formula & space group & theory & remark & result \\
\hline
NbCu$_{4}$ & I4/m, No. 87 & HSE06 hybrid DFT & - & conventional cell volume 130.9 Å³; number of formula units Z 2 \\
Mn2FeNi & P2/m & MEAM (force field) & - & conventional cell volume 47.76 Å³; number of formula units Z 1; volume per atom 11.94 Å³ \\
ytterbium(II) bromide & Pnnm, No. 58 & SevenNet-l3i5 (machine-learned potential) & doubtful & conventional cell volume (Z = 2) 202.0 Å³ \\
CoPdGeSi & Pmn21 & SevenNet-0 (machine-learned potential) & doubtful: it relaxed to a cell whose proportions differ from the given one's by over 8% & conventional cell volume 111.5 Å³; number of formula units Z 2; volume per atom 13.94 Å³ \\
MgLu$_{2}$HfO$_{6}$ & R$\bar{3}$, No. 148 & HSE06 hybrid DFT & - & conventional cell volume (hexagonal axes, 30 atoms) 378.4 Å³ \\
LaCu2Si2 & I4/mmm & PET-MAD-S 1.6 (machine-learned potential) & - & conventional cell volume (Z = 2) 169.0 Å³ \\
Sr2ZnCdO2Te2 & Cm & GGA-PBEsol & - & conventional cell volume 389.1 Å³; number of atoms in the cell 16 \\
Cs2SiF6 & Fm-3m & PET-MAD-S 1.6 (machine-learned potential) & - & conventional cell volume (Z = 4) 701.1 Å³ \\
KNaTe & P-62m & GGA-PBEsol & - & conventional cell volume 298.4 Å³; number of formula units Z 3 \\
Al$_{3}$N$_{2}$P & Imm2, No. 44 & PET-OMat-S (machine-learned potential) & - & conventional cell volume 160.0 Å³; number of formula units Z 2 \\
Sn4S3Se5 & Cm & PBE+D3(BJ) & - & conventional cell volume (24 atoms) 591.6 Å³ \\
Li$_{4}$LaP$_{2}$ & R$\bar{3}$m, No. 166 & r2SCAN meta-GGA & - & conventional cell volume (hexagonal axes) 358.5 Å³; number of formula units Z 3 \\